Calculated properties

Task: estimate the hybrid DFT (HSE06) result for electron transport in monoclinic ClDyO₃Ti (#12) (remark: The electrons are so heavy that they may hop rather than move in bands, which the calculation assumes).
Answer: highest power factor over relaxation time (300 K) 8.2 ×10¹⁰ W/(m K² s), highest power factor over relaxation time (600 K) 13 ×10¹⁰ W/(m K² s) and highest power factor over relaxation time (900 K) 16 ×10¹⁰ W/(m K² s)